DFT results

Q: What does r2SCAN meta-GGA give for GaSc4Te3 (space group P2/c)?
A: The volume of the conventional unit cell is 394.9 Å³ and the number of formula units Z is 2.

Q: What does r2SCAN+rVV10 give for Bi6Sr4O19 (space group I23)?
A: The volume of the conventional unit cell (58 atoms) is 892.6 Å³ and the volume per atom is 15.39 Å³.

Task: estimate the DFT-LDA result for TiMoS4 (space group P-6m2).
Answer: volume of the conventional unit cell 103.5 Å³, number of formula units Z 1 and volume per atom 17.25 Å³

Task: estimate the HSE06 hybrid DFT result for MoHfP (space group P-62m).
Answer: volume of the conventional unit cell 139.4 Å³ and number of formula units Z 3

Task: estimate the PET-OMat-S (machine-learned potential) result for Al2CuNi (space group Cm).
Answer: volume of the conventional unit cell 102.0 Å³, number of formula units Z 2 and volume per atom 12.75 Å³

Task: estimate the MACE-MPA-0+D3(BJ) (machine-learned potential) result for C4H9NS3 (space group P2_12_12_1) (remark: doubtful: it relaxed to a cell whose proportions differ from the given one's by over 8%).
Answer: volume of the conventional unit cell (Z = 4) 792.9 Å³

Q: What does r2SCAN meta-GGA give for LiTi2Al3 (space group Cmmm)?
A: The volume of the conventional unit cell (12 atoms) is 189.4 Å³.

Task: estimate the PET-OMat-S (machine-learned potential) result for Ta3Si3CGe5 (space group P3m1).
Answer: volume of the conventional unit cell 243.6 Å³ and number of formula units Z 1

Q: What does TM give for Li3PSe4 (space group I-42m)?
A: The volume of the conventional unit cell (Z = 2) is 356.9 Å³.

Q: What does revPBE+D3 give for chalcopyrite InAgTe2?
A: The volume of the conventional unit cell (Z = 4) is 528.2 Å³.

Q: What does r2SCAN meta-GGA give for cubic Laves phase Al2La?
A: The volume of the conventional unit cell (Z = 8) is 536.7 Å³ and the volume per atom is 22.36 Å³.

Task: estimate the PET-OMat-S (machine-learned potential) result for RuNi (space group P4/nmm).
Answer: volume of the conventional unit cell (4 atoms) 49.56 Å³ and volume per atom 12.39 Å³